- K3P11 (Pbcn, #60): r²SCAN+rVV10 cell volume 1486 Å³, number of atoms in the cell 56
- Eu2O2(SO4) (C2/c): PBE0 cell volume 446.8 Å³, number of atoms in the cell 36
- PtCuSi (F-43m, #216): DFT-r2SCAN cell volume (12 atoms) 187.3 Å³, volume per atom 15.61 Å³
- ReSTe (P63mc): PBE+D3(BJ) cell volume 118.1 Å³, number of atoms in the cell 6
- TaVCo2Si2 (Pmn2_1, #31): DFT-r2SCAN cell volume (Z = 2) 149.2 Å³
- Ca8ZrTi7Te8O48 (P312, #149): r²SCANh cell volume 924.5 Å³, number of formula units Z 1
- Ca2Zr3O8 (C2/m, #12): DFT-r2SCAN cell volume 372.1 Å³, number of atoms in the cell 26
- TiSnTe4 (Cmc2_1, #36): HSE06+D3 cell volume (Z = 4) 657.1 Å³
- Ca2Au2Pb (P4/mbm, #127): DFT-r2SCAN cell volume 249.0 Å³, number of atoms in the cell 10
- magnesium telluride (MgTe) (R-3m, #166): rVV10 cell volume (hexagonal axes) 402.4 Å³, number of atoms in the cell 12
- InGa3O6 (Pc, #7): SevenNet-0+D3(BJ) (machine-learned potential) cell volume 206.0 Å³, number of formula units Z 2
- LaIr2GaSn (P4/nmm, #129): DFT-PBE cell volume (Z = 2) 207.4 Å³
- lanthanum diarsenide (LaAs2) (P2_1/c, #14): PET-MAD-S 1.6+D3(BJ) (machine-learned potential) cell volume (12 atoms) 299.8 Å³, volume per atom 24.98 Å³
- YNiAuZn (R3m): MS-PBEl cell volume (hexagonal axes) 220.4 Å³, number of atoms in the cell 12
- D022 TaPd3: TM cell volume 120.6 Å³, number of atoms in the cell 8
- WMoIrPt (Pmmm, #47): r²SCAN+rVV10 cell volume 59.49 Å³, number of formula units Z 1
- Pd2S (P2_12_12, #18): r²SCAN+rVV10 cell volume 1296 Å³, number of atoms in the cell 78, volume per atom 16.62 Å³
- LaYSeTe (R3m, #160): DFT-r2SCAN cell volume (hexagonal axes) 346.8 Å³, number of atoms in the cell 12
- Ti3V2Mn3 (Immm, #71): DFT-r2SCAN cell volume (Z = 2) 217.9 Å³
- Zr4RhCu (I422, #97): DFT-PBEsol cell volume 224.3 Å³, number of atoms in the cell 12
- Sb2Se2Te (R3m): PET-MAD-S 1.6+D3(BJ) (machine-learned potential) cell volume (hexagonal axes, Z = 3) 433.4 Å³
- CaP2 (P2_1/m, #11): vdW-DF2 cell volume (6 atoms) 132.1 Å³
- InGa4AlN6 (P3m1, #156): GFN1-xTB (tight binding) cell volume (12 atoms) 161.7 Å³
- Cs4BeSb2 (R-3m, #166): DFT-PBEsol cell volume (hexagonal axes, 21 atoms) 1009 Å³
- Mg6Sn2Sb (P-3m1, #164): DFT-r2SCAN cell volume (Z = 1) 233.5 Å³
- YPuO4 (P4/mmm): DFT-r2SCAN cell volume (6 atoms) 74.94 Å³, volume per atom 12.49 Å³
- CdSc2S4 (P-42m, #111): HSE03 cell volume (7 atoms) 187.5 Å³
- SrAcCoO4 (Ama2, #40): r²SCAN+U cell volume (Z = 4) 384.4 Å³
- MnFe2Ni3 (P4/nmm): PET-OMat-S (machine-learned potential) cell volume (12 atoms) 135.1 Å³
- OsBeSi (I4mm, #107): DFT-PBE cell volume (6 atoms) 68.88 Å³
- Mg4CuAu3 (R-3m, #166): DFT-r2SCAN cell volume (hexagonal axes) 406.8 Å³, number of formula units Z 3, volume per atom 16.95 Å³
- WTa2S5Te (P3m1, #156): vdW-DF3-opt2 cell volume (9 atoms) 176.1 Å³, volume per atom 19.56 Å³